First-principles data

* half-Heusler YPdSb (space group F-43m): DFT-r2SCAN calculated lowest direct bandgap 1.12 eV, calculated SOC-corrected band gap 0.21 eV
* Na2TiGeO5 (space group P4/nmm): DFT-HSE06 calculated lowest direct bandgap 5.56 eV, mass density 3.59 g/cm3, E<sub>hull</sub> (compound itself excluded from the hull) -19 meV atom⁻¹ [expt.: density 3.56 g/cm³ (single crystal, X-ray density, X-ray diffraction)]
* Sr<sub>2</sub>Y<sub>4</sub>Cu<sub>2</sub>Fe<sub>2</sub>O<sub>13</sub> (space group #15): DFT-HSE06 calculated lowest direct bandgap 3.01 eV
* CsLa<sub>3</sub>P<sub>2</sub>Se<sub>2</sub> (space group #166): DFT-HSE06 calculated lowest direct bandgap 1.47 eV, calculated SOC-corrected band gap 1.05 eV, mass density 5.04 g/cm3, E<sub>hull</sub> (compound itself excluded from the hull) 13 meV atom⁻¹
* K<sub>2</sub>TaNiSe<sub>4</sub> (space group #15): DFT-HSE06 calculated lowest direct bandgap 2.38 eV, calculated SOC-corrected band gap 2.37 eV
* RbTlGeSeS2 (space group C2/m): DFT-HSE06 calculated lowest direct bandgap 2.68 eV, calculated SOC-corrected band gap 2.25 eV, calculated E<sub>g</sub>^dir (with SOC) 2.58 eV
* Sr<sub>2</sub>CdZrS<sub>5</sub> (space group #36): DFT-HSE06 calculated lowest direct bandgap 2.02 eV, calculated SOC-corrected band gap 1.96 eV
* magnesium cyanamide (space group #62): DFT-r2SCAN calculated lowest direct bandgap 4.91 eV
* InSb<sub>2</sub>O<sub>4</sub>Cl (space group #123): DFT-HSE06 calculated lowest direct bandgap 2.68 eV, calculated SOC-corrected band gap 1.95 eV, calculated E<sub>g</sub>^dir (with SOC) 2.64 eV
* Te<sub>4</sub>O<sub>9</sub> (space group #148): HSE06+D3 calculated lowest direct bandgap 3.89 eV, mass density 6.08 g/cm3, E<sub>hull</sub> (compound itself excluded from the hull) -7 meV atom⁻¹ [expt.: density 5.9 g/cm³ (single crystal)]
* orthorhombic Ba2SiO4 (space group Pnma), on the r2SCAN structure: TASK calculated lowest direct bandgap 6.64 eV
* Ba<sub>2</sub>ZnF<sub>6</sub> (space group #139): DFT-HSE06 calculated lowest direct bandgap 8.12 eV
* CeRuH<sub>5</sub> (space group #71): DFT-HSE06 calculated lowest direct bandgap 1.56 eV
* LiSrSb (space group #62): DFT-HSE06 calculated lowest direct bandgap 1.18 eV, calculated SOC-corrected band gap 1.00 eV
* Ba<sub>2</sub>AuP<sub>3</sub> (space group #14): DFT-HSE06 calculated lowest direct bandgap 0.97 eV, calculated SOC-corrected band gap 0.88 eV, calculated E<sub>g</sub>^dir (with SOC) 0.96 eV
* Ba<sub>3</sub>Ti<sub>4</sub>Nb<sub>4</sub>O<sub>21</sub> (space group #15): DFT-HSE06 calculated lowest direct bandgap 3.55 eV, calculated SOC-corrected band gap 3.55 eV